Crystal  Symmetry  Theory  Result
SrCu2Ga2  I4/mmm  r2SCAN  volume of the conventional unit cell (Z = 2) 189.8 Å³; volume per atom 18.98 Å³
Sr3Zn3BiAs2H3  R3  PBEsol  unit cell volume (hexagonal axes, 36 atoms) 690.4 Å³